| formula | space group | functional | result |
|---|---|---|---|
| ScTaN2O | Ima2, No. 46 | r2SCAN meta-GGA | volume of the unit cell 231.9 Å³; number of formula units Z 4 |
| Ga2Si2O7 | C2/m | r2SCAN+D3(BJ) | volume of the unit cell (Z = 2) 226.7 Å³ |
| strontium cadmium oxide Sr2CdO3 | Imm2, No. 44 | SevenNet-l3i5 (machine-learned potential) | volume of the unit cell 198.2 Å³; number of atoms in the cell 12 |
| NbMnPd6 intermetallic | P4/mmm, No. 123 | r2SCAN meta-GGA | volume of the unit cell (8 atoms) 120.7 Å³ |
| Ti2MoNi intermetallic | P4/mmm, No. 123 | EAM (force field) | volume of the unit cell 62.00 Å³; number of atoms in the cell 4 |
| sodium silver titanium fluoride NaAgTiF6 | P312, No. 149 | BEEF-vdW | volume of the unit cell 141.8 Å³; number of atoms in the cell 9 |
| francium nickel hydride FrNiH | Cmcm, No. 63 | optB88-vdW | volume of the unit cell 289.3 Å³; number of formula units Z 4 |
| ordered Hf0.5Ti0.5Si2 | C2/m, No. 12 | DFT (PBE) | volume of the unit cell (24 atoms) 370.7 Å³ |
| thallium promethium actinium selenide Tl3PmAc2Se6 | C2/m, No. 12 | r2SCAN+rVV10 | volume of the unit cell 780.2 Å³; number of atoms in the cell 24; volume per atom 32.51 Å³ |
| CTe2 | Pbcn | rev-vdW-DF2 | volume of the unit cell (Z = 4) 399.3 Å³ |
| Pb3(AsO4)2 | C2, No. 5 | r2SCAN meta-GGA | volume of the unit cell (26 atoms) 400.9 Å³; volume per atom 15.42 Å³ |
| hafnium zirconium carbide HfZr5C6 | C2/m, No. 12 | DFT (PBEsol) | volume of the unit cell (24 atoms) 302.8 Å³; volume per atom 12.62 Å³ |
| PaOSe | P4/nmm, No. 129 | r2SCAN meta-GGA | volume of the unit cell (6 atoms) 109.0 Å³ |
| cerium tin oxide Ce3SnO8 | P4/mmm, No. 123 | DFT (PBE) | volume of the unit cell (12 atoms) 157.5 Å³ |
| Co3Cu4 intermetallic | R3m, No. 160 | r2SCAN meta-GGA | volume of the unit cell (hexagonal axes) 234.7 Å³; number of formula units Z 3; volume per atom 11.17 Å³ |
| HfCrN2 | P-3m1 | DFT (PBE) | volume of the unit cell 42.80 Å³; number of atoms in the cell 4 |
| InGaSeTe | Fmmm, No. 69 | DFT (PBEsol) | volume of the unit cell 851.7 Å³; number of formula units Z 8; volume per atom 26.62 Å³ |
| In2Au4AsBi | I4/mmm | r2SCAN meta-GGA | volume of the unit cell (Z = 2) 364.2 Å³ |
| L12 CrCo3 | Pm-3m | DFT (PBE) | volume of the unit cell 43.48 Å³; number of formula units Z 1 |
| La2ZnSiO6 | P4/mmm, No. 123 | DFT (PBEsol) | volume of the unit cell 111.5 Å³; number of formula units Z 1; volume per atom 11.15 Å³ |
| WAl4 intermetallic | Cm, No. 8 | HSE06 hybrid DFT | volume of the unit cell (Z = 6) 477.9 Å³ |
| TaW2 intermetallic | Fd-3m, No. 227 | optB88-vdW | volume of the unit cell (Z = 8) 417.7 Å³ |
| InSbO4 | P21/c | r2SCAN meta-GGA | volume of the unit cell 146.6 Å³; number of atoms in the cell 12 |
| CsRb2AsF6 | R3, No. 146 | CAM-B3LYP | volume of the unit cell (hexagonal axes, 30 atoms) 636.6 Å³ |